Calculated properties

| compound | symmetry | theory | result |
|---|---|---|---|
| Fe₂Ca₂O₅ | Ima2 | DFT-r2SCAN | unit cell volume 443.9 Å³; number of formula units Z 4 |
| MnP-type RhSb | - | r2SCAN+rVV10 | volume of the conventional unit cell 147.8 Å³; number of atoms in the cell 8; volume per atom 18.47 Å³ |